Computed values

HSEsol predicts that Sr$_{7}$NiGa$_{16}$Te$_{16}$Se$_{16}$ (space group P2, monoclinic) has a formation energy of -0.94 eV/atom. r2SCAN+U predicts that Li$_{2}$MnHfO$_{4}$ (space group I$\bar{4}$m2, tetragonal) has an electron mass (in the ab plane) of 0.44 m_e and an electron mass (along c) of 23 m_e.